bcc Na: theory against experiment

### C44
| source | value | notes |
|---|---|---|
| DFT (PBEsol) | 6.35 GPa | calculated |
| DFT (PBE) | 6.15 GPa | calculated |
| RPBE | 5.7 GPa | calculated |
| MACE-MPA-0 (machine-learned potential) | 6.01 GPa | calculated |
| HSE06+D3 | 7.6 GPa | calculated |
| WC | 6.22 GPa | calculated |
| r2SCAN+D4 | 6.4 GPa | calculated |
| PBE+D3(BJ) | 7 GPa | calculated |
| DFT (r2SCAN) | 6.3 GPa | calculated |
| hybrid DFT (HSE06) | 6.2 GPa | calculated |
| vdW-DF | 6.55 GPa | calculated |
| PET-OMat-S (machine-learned potential) | 5.63 GPa | calculated |
| optB88-vdW | 7.03 GPa | calculated |
| DFT (LDA) | 7.05 GPa | calculated |
| lab | 4.2 GPa | 300 K |
| lab | 4.19 GPa | single crystal, 299 K, low reliability |
| lab | 4.26 GPa | bcc, single crystal |
| lab | 4.3 GPa | single crystal, 298 K |

### Cohesive energy
| source | value | notes |
|---|---|---|
| r2SCAN+rVV10 | 1.13 eV/atom | calculated |
| DFT (r2SCAN) | 1.08 eV/atom | calculated |
| lab | 1.12 eV per atom | sublimation energy |
| lab | 25.6 kcal/mol, or 1.11 eV per atom | 298 K |
| lab | 1.13 eV per atom | 0 K |

### Debye temperature
| source | value | notes |
|---|---|---|
| DFT (r2SCAN) | 169 K | calculated |
| PBE+D3 | 165 K | calculated |
| DFT (LDA) | 160 K | calculated |
| r2SCAN+rVV10 | 158 K | calculated |
| optB88-vdW | 150 K | calculated |
| RPBE | 147 K | calculated |
| r2SCAN+D3 | 161 K | calculated |
| SCAN | 147 K | calculated |
| r2SCAN+D4 | 157 K | calculated |
| DFT (PBEsol) | 154 K | calculated |
| vdW-DF2 | 146 K | calculated |
| BLYP | 138 K | calculated |
| DFT (PBE) | 152 K | calculated |
| optB86b-vdW | 144 K | calculated |
| lab | 157 K | 0 K, calorimetric |
| lab | 158 K | bcc |
| lab | 160 K | average value |